{"compound": "TiNiGe half-Heusler", "method": "r2SCAN", "cell volume [Å³]": 177.4, "number of atoms in the cell": 12}
{"compound": "hexagonal Lu4SnC2Sb", "space_group": "P-6m2", "method": "r2SCAN", "cell volume [Å³]": 162.7, "number of atoms in the cell": 8, "volume per atom [Å³]": 20.34}
{"compound": "1T-ZrS2", "space_group": "P-3m1", "method": "PET-OMat-S+D3(BJ) (machine-learned potential)", "cell volume V (Z = 1) [Å³]": 65.47, "volume per atom [Å³]": 21.82}
{"compound": "rhombohedral Cd4Hg3S6Se", "space_group": "R3m", "method": "PBEsol", "cell volume V (hexagonal axes) [Å³]": 1074, "number of atoms in the cell": 42, "volume per atom [Å³]": 25.58}
{"compound": "orthorhombic HgZn2Te3", "space_group": "Imm2", "method": "HSE06+D3", "unit cell volume [Å³]": 352.0, "number of atoms in the cell": 12}
{"compound": "tetragonal YGeS", "space_group": "P4/nmm", "method": "PBEsol", "cell volume (Z = 2) [Å³]": 121.2, "volume per atom [Å³]": 20.20}
{"compound": "rhombohedral Ti2Pt2GeSi", "space_group": "R3m", "method": "r2SCAN", "cell volume V (hexagonal axes) [Å³]": 309.2, "number of atoms in the cell": 18}
{"compound": "rock-salt BaSe", "space_group": "Fm-3m", "method": "PET-OMat-S (machine-learned potential)", "conventional cell volume [Å³]": 299.1, "number of atoms in the cell": 8}
{"compound": "KLaSi4", "space_group": "Pmmm", "method": "PBE", "unit-cell volume [Å³]": 137.7, "number of atoms in the cell": 6}
{"compound": "orthorhombic Sr2CdWO6", "space_group": "Pmmn", "method": "r2SCAN", "volume of the conventional unit cell (20 atoms) [Å³]": 279.4, "volume per atom [Å³]": 13.97}
{"compound": "KLi2F3", "space_group": "Immm", "method": "SevenNet-l3i5 (machine-learned potential)", "cell volume (Z = 2) [Å³]": 147.0}
{"compound": "Ge2MoS7", "space_group": "C2", "method": "r2SCAN+rVV10", "unit cell volume [Å³]": 1819, "number of formula units Z": 8, "volume per atom [Å³]": 22.74}
{"compound": "Be3ZnS2Se2", "space_group": "R3m", "method": "PBEsol", "cell volume (hexagonal axes) [Å³]": 403.3, "number of formula units Z": 3}
{"compound": "trigonal CaMgTe2", "space_group": "P-3m1", "method": "r2SCAN+rVV10", "volume of the conventional unit cell (Z = 1) [Å³]": 115.7}
{"compound": "Ta5P4", "space_group": "I4/m", "method": "r2SCAN", "unit cell volume (Z = 2) [Å³]": 314.1}
{"compound": "triclinic HgGa2TeS3", "space_group": "P1", "method": "r2SCAN+rVV10", "cell volume V (Z = 1) [Å³]": 173.7, "volume per atom [Å³]": 24.82}
{"compound": "triclinic RbSbF5", "space_group": "P1", "method": "r2SCAN", "unit-cell volume (Z = 2) [Å³]": 253.7}
{"compound": "Na3GaCr2S6", "space_group": "C2/m", "method": "r2SCAN", "cell volume [Å³]": 433.4, "number of atoms in the cell": 24, "volume per atom [Å³]": 18.06}
{"compound": "tetragonal In2PAs", "space_group": "P-4m2", "method": "r2SCAN", "cell volume [Å³]": 108.3, "number of formula units Z": 1}
{"compound": "orthorhombic LiCo2AlO4", "space_group": "Cmmm", "method": "r2SCAN+U", "volume of the unit cell [Å³]": 144.5, "number of atoms in the cell": 16}
{"compound": "orthorhombic Ag6SnSb", "space_group": "Pmm2", "method": "rev-vdW-DF2", "unit cell volume [Å³]": 157.3, "number of atoms in the cell": 8}
{"compound": "monoclinic TiNbMo2", "space_group": "Pm", "method": "r2SCAN", "unit-cell volume (4 atoms) [Å³]": 65.17}
{"compound": "rhombohedral KZn2BO3Br2", "space_group": "R32", "method": "PBEsol", "volume of the unit cell (hexagonal axes, Z = 3) [Å³]": 597.1, "volume per atom [Å³]": 22.12}
{"compound": "trigonal ordered Ge0.75Sn0.25", "space_group": "P3m1", "method": "LDA", "unit cell volume [Å³]": 98.07, "number of atoms in the cell": 4, "volume per atom [Å³]": 24.52}